Calculations on monolayer PtSe2 on NiAl(110) with r2SCAN+rVV10 yield an unrelaxed W_sep of 1.07 J/m2, an interfacial spacing of 2.33 angstrom, a work function Φ of the contact of 4.90 eV and a vacuum level shift on adding the 2D layer of 0.0134 eV.
Calculations on Ca2N/single-layer SnO with r2SCAN+rVV10 (remark: the sheet didn't stay whole) yield an unrelaxed W_sep of 1.55 J/m2, an interfacial spacing of 2.93 angstrom, a work function Φ of the contact of 3.57 eV and a vacuum level shift on adding the 2D layer of 0.112 eV.
With r2SCAN+rVV10, we obtain for monolayer WSSe (Se side down) on Al(111) an unrelaxed W_sep of 0.366 J/m2, an interfacial spacing of 3.46 angstrom, a work function Φ of the contact of 4.182 eV and a vacuum level shift on adding the 2D layer of 0.714 eV.
Calculations on monolayer BiOCl on Pd(100) with r2SCAN+rVV10 yield an unrelaxed W_sep of 0.756 J/m2, an interfacial spacing of 2.151 angstrom, a work function Φ of the contact of 5.184 eV and a vacuum level shift on adding the 2D layer of -0.505 eV.
Calculations on As(01-12)/single-layer phosphorene with r2SCAN+rVV10 yield an unrelaxed W_sep of 0.390 J/m2, an interfacial spacing of 3.338 angstrom, a work function Φ of the contact of 4.586 eV and a vacuum level shift on adding the 2D layer of -0.015 eV.
With r2SCAN+rVV10, we obtain for 1T-TaS2/single-layer PdSe2 an unrelaxed W_sep of 0.308 J/m2, an interfacial spacing of 2.995 angstrom and a work function Φ of the contact of 5.193 eV.
Calculations on Pt(110)/single-layer MoTe2 with r2SCAN+rVV10 yield an unrelaxed W_sep of 1.749 J/m2, an interfacial spacing of 2.333 angstrom, a work function Φ of the contact of 5.407 eV and a vacuum level shift on adding the 2D layer of -0.966 eV.
Calculations on monolayer WSSe (S side down) on Ir(100) with r2SCAN+rVV10 yield an unrelaxed W_sep of 1.699 J/m2, an interfacial spacing of 2.24 angstrom, a work function Φ of the contact of 5.749 eV and a vacuum level shift on adding the 2D layer of -1.663 eV.